First-principles data

| Crystal | System | Method | Ead (intact H2O, r2SCAN) [eV] |
|---|---|---|---|
| orthorhombic yttrium orthoaluminate | (1 0 0)-oriented surface | r2SCAN meta-GGA | -1.12 |